| crystal | symmetry | functional | unit cell volume (hexagonal axes) [Å³] | number of formula units Z |
|---|---|---|---|---|
| Cd2Pt3O8 | R-3m | r²SCAN | 503.1 | 3 |